DFT results

Al3In3P5Sb (P3m1) | MACE-MPA-0 (machine-learned potential) | volume of the unit cell: 296.4 Å³ | number of formula units Z: 1 | volume per atom: 24.70 Å³
BiSb5Se6Te3 (Cm) | MACE-MPA-0+D3(BJ) (machine-learned potential) | unit-cell volume (Z = 2): 849.1 Å³
AsCdPSn (I212121) | PBE+D3 | unit-cell volume: 430.3 Å³ | number of formula units Z: 4 | volume per atom: 26.89 Å³
C2N2Se (Cmce) | DFT (LDA) | volume of the conventional unit cell: 733.9 Å³ | number of atoms in the cell: 40
C2SiTi (P63mc) | PET-OMat-S (machine-learned potential) | cell volume: 95.22 Å³ | number of formula units Z: 2
Pd3Pt2 (I4/mmm) | AM05 | unit cell volume (10 atoms): 145.4 Å³
Na2ThTeO6 (P21) | DFT-r2SCAN | volume of the unit cell: 268.2 Å³ | number of atoms in the cell: 20
Mg2TlY3 (P-3m1) | PET-OMAD-S (machine-learned potential) | unit cell volume: 157.1 Å³ | number of atoms in the cell: 6
Ag2F5Rb (Cmmm) | DFT-r2SCAN | unit-cell volume (Z = 2): 259.0 Å³
CInTi2 MAX phase | PW91 | unit-cell volume: 121.4 Å³ | number of atoms in the cell: 8
Cr2Si (P42/mmc) | DFT-r2SCAN | unit cell volume: 282.0 Å³ | number of atoms in the cell: 24
FrPaCl6 (R-3m) | r2SCAN+rVV10 | conventional cell volume (hexagonal axes): 836.6 Å³ | number of formula units Z: 3
Mn6InGaC2 (Fm-3m) | HISS | volume of the conventional unit cell (40 atoms): 597.8 Å³
B3P2Sb (P3m1) | revTPSS | unit cell volume: 82.05 Å³ | number of formula units Z: 1
Ba4LiNb2O12Ta (I4/mmm) | MACE-MPA-0 (machine-learned potential) | unit cell volume: 579.5 Å³ | number of atoms in the cell: 40
BiIn3Li (Cm) | r2SCAN+rVV10 | volume of the unit cell (Z = 2): 257.0 Å³
O4TaY (P-4m2) | DFT (LDA) | unit cell volume (Z = 1): 65.54 Å³ | volume per atom: 10.92 Å³
NiP4Pb3 (I-42m) | DFT-PBE | unit-cell volume (16 atoms): 418.2 Å³
MgCd3Se4 (Amm2) | DFT-PBE | unit cell volume: 465.5 Å³ | number of formula units Z: 2
BaBi2Ca4O2 (Pmm2) | DFT-PBEsol | cell volume: 231.1 Å³ | number of atoms in the cell: 9 | volume per atom: 25.68 Å³
GaKO2 (Pbca) | DFT-r2SCAN | unit cell volume: 962.6 Å³ | number of formula units Z: 16 | volume per atom: 15.04 Å³
Cs2Li2O4Si (P-1) | PET-OMat-S+D3(BJ) (machine-learned potential) | cell volume V (Z = 2): 286.8 Å³ | volume per atom: 15.94 Å³
BiGa2N3 (Imm2) | PBE+D3 | unit cell volume: 172.3 Å³ | number of atoms in the cell: 12 | volume per atom: 14.36 Å³
HfPd4Ti (Cmmm) | BEEF-vdW | cell volume: 199.8 Å³ | number of atoms in the cell: 12